We ran HSE06 hybrid DFT on trigonal CsRbHgF6 in P3m1 and found that its calculated band gap is 2.55 eV.
When a random alloy of Ba2YRu0.25Ir0.75O6 in Fm-3m is calculated with HSE06 hybrid DFT, the calculated band gap is 1.33 eV.
We ran revPBE0 on trigonal LuHBrI in P-3m1 (P-3m1 order with 15% unlike pairs) and found that its calculated band gap is 4.71 eV.
When hexagonal Ca2NiZn2P3 in P6_3/mmc is calculated with r2SCAN meta-GGA, the calculated band gap is 0.00 eV.
When tetragonal Li2AgPSe4 in I-42m is calculated with rMGGAC, the calculated band gap is 2.12 eV.
When Ca5Sn3F in I4/mcm is calculated with HSE06 hybrid DFT, the calculated band gap is 0.00 eV.
When triclinic Cu2RhTeO6 in P-1 is calculated with HSE06 hybrid DFT, the calculated band gap is 1.47 eV.
We ran WC on orthorhombic Sr3NbN3 in Cmcm and found that its calculated band gap is 0.74 eV.
We ran HISS+SOC on tetragonal La3RhZn2 in P4/mmm and found that its calculated band gap is 0.00 eV.
When the (110) surface of Sr2AgBi in Fm-3m (8.4 Å film) is calculated with HSE06 hybrid DFT, the calculated band gap is 0.00 eV.
When CoSi2N2S2 in C2/m (at 2 GPa) is calculated with HSE06 hybrid DFT, the calculated band gap is 2.23 eV.
We ran r2SCAN meta-GGA on Pd4Pt5In4 in I4/m and found that its calculated band gap is 0.00 eV.
We ran r2SCAN meta-GGA on PbSnSb2O8 in C2/m and found that its calculated band gap is 1.86 eV.
When monoclinic RbWOBr4 in C2/m is calculated with r2SCAN+U+rVV10, the calculated band gap is 1.19 eV.
We ran HSE06 hybrid DFT on SrCaGaGeN in P21/m and found that its calculated band gap is 0.49 eV.
We ran r2SCAN meta-GGA on MgZr8Pb3C6 in P63/mcm and found that its calculated band gap is 0.00 eV.
When orthorhombic K2AgVS4 in Fddd is calculated with HSE06 hybrid DFT, the calculated band gap is 2.37 eV.
When rhombohedral tantalum disulfide in R-3m is calculated with v2-sregTM, the calculated band gap is 0.00 eV.
When triclinic Rb2Ni(H2P2O7)2·2H2O in P-1 is calculated with r2SCAN+U, the calculated band gap is 5.10 eV.
When tetragonal ordered Mg0.2Zn0.8S0.2Te0.8 in I-4 is calculated with r2SCAN+D3(BJ), the calculated band gap is 2.10 eV.
We ran r2SCAN meta-GGA on monoclinic ReAl2Sn in P2_1/c and found that its calculated band gap is 0.53 eV.
We ran B1WC on tetragonal ZnPbP2 in I-42d and found that its calculated band gap is 0.53 eV.
When rhombohedral Pb4GeS4Se in R3m is calculated with r2SCAN meta-GGA, the calculated band gap is 0.66 eV.
We ran HSE06 hybrid DFT on YMgTiS4 in Imma and found that its calculated band gap is 1.72 eV.
We ran HSE06@PBE on orthorhombic KAsSn2O6 in Amm2 (at 6 GPa) and found that its calculated band gap is 3.58 eV.
When cubic WRu2Zn in Fm-3m is calculated with r2SCAN meta-GGA, the calculated band gap is 0.00 eV.
We ran HSE06+D3(BJ) on trigonal ordered W0.5Mo0.5S1.25Te0.75 in P3m1 (-2.4% uniaxial strain along [11-20]) and found that its calculated band gap is 0.57 eV.
We ran GGA-PBEsol on cubic Sc16GaGe7Se32 in P-43m and found that its calculated band gap is 0.00 eV.
We ran r2SCAN+rVV10 on triclinic phosphorus pentasulfide in P-1 and found that its calculated band gap is 2.65 eV.
We ran GAM on MgPb3SnTe5 in R-3m (R3m order with 14% unlike pairs) and found that its calculated band gap is 0.47 eV.
We ran r2SCAN meta-GGA on Ba2Zn2Al in C2/m and found that its calculated band gap is 0.00 eV.
We ran HSE06+D3(BJ) on rhombohedral Te3P4 in R-3m and found that its calculated band gap is 0.00 eV.